Computed values

1. Al3NiCa3Si2 (P-62m): r2SCAN reflectance (λ = 450 nm) 49 %, reflectance (λ = 550 nm) 57 %, reflectance (λ = 633 nm) 55 %, reflectance (λ = 650 nm) 53 %
2. GaIn7Ba2 (P-4m2): r2SCAN reflectance (λ = 450 nm) 65 %, reflectance (λ = 550 nm) 59 %, reflectance (λ = 633 nm) 58 %, reflectance (λ = 650 nm) 58 %
3. RhNiMnMg (F-43m): r2SCAN reflectance (λ = 450 nm) 45 %, reflectance (λ = 550 nm) 55 %, reflectance (λ = 633 nm) 57 %, reflectance (λ = 650 nm) 58 %
4. PtPd3Sr2Sb4 (P-4m2): r2SCAN reflectance (λ = 450 nm) 32 %, reflectance (λ = 550 nm) 45 %, reflectance (λ = 633 nm) 58 %, reflectance (λ = 650 nm) 59 %
5. Li2RhGa (F-43m): r2SCAN reflectance (λ = 450 nm) 59 %, reflectance (λ = 550 nm) 65 %, reflectance (λ = 633 nm) 67 %, reflectance (λ = 650 nm) 67 %
6. Ga16Pd3Sc4 (P4/mmm): r2SCAN reflectance (λ = 450 nm) 62 %, reflectance (λ = 550 nm) 62 %, reflectance (λ = 633 nm) 62 %, reflectance (λ = 650 nm) 62 %
7. Sn4Pt4Sc3 (Immm): r2SCAN reflectance (λ = 450 nm) 49 %, reflectance (λ = 550 nm) 48 %, reflectance (λ = 633 nm) 50 %, reflectance (λ = 650 nm) 51 %
8. Ni8Al (I4/mmm): r2SCAN reflectance (λ = 450 nm) 62 %, reflectance (λ = 550 nm) 66 %, reflectance (λ = 633 nm) 65 %, reflectance (λ = 650 nm) 65 %